| crystal | space group | theory | hyperbolic bandwidth [eV] | chroma | lightness L* | CIELAB a* | color coordinate b* | smallest principal value of ħω_p [eV] |
|---|---|---|---|---|---|---|---|---|
| cubic LuIr₇ intermetallic | Fm3̄m, cubic | DFT (r2SCAN) | 0.00 | 1 | 88 | 0.00 | 1 | 7.32 |